Computed values

| formula | space group | system | theory | remark | result |
|---|---|---|---|---|---|
| Cl7 Mn2 Rb3 | I4/mmm, tetragonal | - | r²SCAN+U+rVV10 and HSE06 | - | frequency of the highest polar LO mode 294 cm⁻¹ |
| Sc4SnC2Sb | P-6m2 | - | PBEsol | - | lowest q = 0 optical phonon frequency ν_opt (minus sign if imaginary) 60.67 cm⁻¹ |
| Ir1 P1 W1 | Pnma, orthorhombic | - | r2SCAN | - | modulus of rigidity 131 GPa; Young's modulus 339 GPa; Poisson coefficient 0.30; ρ_calc 16.2 g/cm³; bulk modulus (K) 275 GPa; Ranganathan–Ostoja-Starzewski anisotropy index 0.34 |
| In3 O6 V1 | R3̄, rhombohedral | start: r²SCAN+U | G0W0 from r²SCAN+U with spin-orbit coupling | - | spin splitting of the conduction band edge (G0W0 on r2SCAN+U with SOC) 0.09 eV |
| La3Bi2Te | P-3m1 | - | r²SCAN+rVV10 | - | C11 95.1 GPa; C12 28.6 GPa; C13 43.3 GPa; C33 78.4 GPa; C44 47.9 GPa; C14 21.1 GPa |
| Ga4 La3 Ru2 | C2/m, monoclinic | - | r2SCAN | - | C44 33.5 GPa; C55 24.9 GPa; C66 38.0 GPa; C15 -1.7 GPa; C25 -2.2 GPa; C35 6.9 GPa |
| In1 Mg1 Mn1 S4 | Imma, orthorhombic | - | r2SCAN | - | unscreened plasma frequency 1.51 eV; RMS Fermi velocity 3.47 ×10⁵ m/s; product of electrical resistivity ρ and carrier mean free path λ 77.3 ×10⁻¹⁶ Ω m²; plasma frequency along the direction where it is lowest 1.27 eV; largest intraband plasma frequency 1.79 eV; ρλ product along the best axis 59.9 ×10⁻¹⁶ Ω m² |
| LaMg(100)/Au(111) stack | - | - | r²SCAN+rVV10 | - | interfacial work of separation 3.38 J/m2; shortest interfacial contact distance 2.63 Å; work function difference (LaMg minus Au) -2.71 eV |
| Nb5Pd4Si4 | I4/m | - | r2SCAN | - | electronic DOS at the Fermi energy 0.68 per eV per atom |
| skutterudite RhSb₃ | - | p-type transport | r²SCAN + spin-orbit coupling | The undoped crystal's own electrons and holes change the coefficient by 10 μV/K or more up to 10¹⁸ per cm³ at 300 K, up to 10¹⁹ at 600 K and up to 10¹⁹ at 900 K, and the second set's often at heavier doping and lower temperature too. Those values hang on the gap, and on giving electrons and holes the same relaxation time. HSE06 gives these bands a gap of 0.09 eV | Seebeck coefficient at 300 K and a carrier concentration of 1e+18 cm⁻³ 73 μV/K; Seebeck coefficient at 300 K and a carrier concentration of 1e+19 cm⁻³ 62 μV/K; Seebeck coefficient at 300 K and a carrier concentration of 1e+20 cm⁻³ 26 μV/K |
| Bi2 S2 Te1 | R3m, rhombohedral | Ti-for-Bi substitution (TiBi) (next to 3 S and 3 Te), 1 in 14 | rev-vdW-DF2 | - | computed E_LUMO − E_HOMO 0.000 eV |
| Ca5 Mg1 | P4/mmm, tetragonal | - | r2SCAN | - | unscreened plasma frequency 3.95 eV; RMS Fermi velocity 4.70 ×10⁵ m/s; product of electrical resistivity ρ and carrier mean free path λ 16.7 ×10⁻¹⁶ Ω m²; plasma frequency along the direction where it is lowest 3.88 eV; largest intraband plasma frequency 3.99 eV; ρλ product along the best axis 16.6 ×10⁻¹⁶ Ω m² |